[DFT (r2SCAN)] CaB4S7 (space group #31): mean Bader charge on calcium atoms = 1.60 e, mean Bader charge on boron atoms = 1.63 e, mean Bader charge on sulfur atoms = -1.16 e
[HSE06 with spin–orbit coupling] Ag3AsS3 (space group R3c), holes: maximum PF/τ at 300 K = 3.3 ×10¹⁰ W/(m K² s), maximum PF/τ at 600 K = 8.9 ×10¹⁰ W/(m K² s), maximum PF/τ at 900 K = 16 ×10¹⁰ W/(m K² s)
[DFT (LDA)] calcium selenogallate (space group #111): second-order elastic constant C11 = 51.71 GPa, second-order elastic constant C12 = 48.41 GPa, second-order elastic constant C13 = 25.92 GPa, second-order elastic constant C33 = 52.45 GPa, second-order elastic constant C44 = -4.83 GPa
[hybrid DFT (HSE06)] Cd6S2SeTe3 (space group P3m1): atomic volume = 30.8 Å³ per atom
[DFT (r2SCAN)] Ga2Pt4NiMg (space group #123): 3d-projected local density of states at the Fermi level per eV per nickel atom = 0.52, 5d-projected local density of states at the Fermi level per eV per platinum atom = 0.18, 4s-projected local density of states at the Fermi level per eV per gallium atom = 0.017, 4p-projected local density of states at the Fermi level per eV per gallium atom = 0.13
[r2SCAN+rVV10] MgCs2Br3Cl (space group #71): Mg–Cl nearest-neighbor distance = 2.54 angstrom, Mg–Br nearest-neighbor distance = 2.68 angstrom, Cs–Br nearest-neighbor distance = 3.58 angstrom
[DFT (r2SCAN)] LuGe2 (space group Cmcm): CIELAB lightness = 78, CIE a* = 4, CIE 1976 b* coordinate = 4, CIE 1976 a,b chroma = 6
[r2SCAN shifted to the HSE06 gap] Hf3Ba2O8 (space group #12): n(0) = 1.89, high-frequency relative permittivity = 3.56, real part of the complex refractive index at 589 nm = 1.91, long-wavelength Δn = 0.056, birefringence at 589 nm = 0.060, Abbe number = 45
[r2SCAN+rVV10] Cs2AcNpSe4 (space group P2/m): principal EFG component V_zz at the Ac site = 13.1 ×10²¹ V/m², (V_xx − V_yy)/V_zz at the Ac site = 0.40
[hybrid DFT (HSE06)] HfZrN2 (space group #59) (remark: doubtful: it includes the strain energy of another functional's geometry): heat of formation = -1.81 eV per atom
[DFT (r2SCAN)] Pt6FeW (space group #12): Fermi-level density of states = 0.60 per eV per atom
[DFT (r2SCAN)] Ge4Se3S (space group #31): heat of formation = -0.16 eV per atom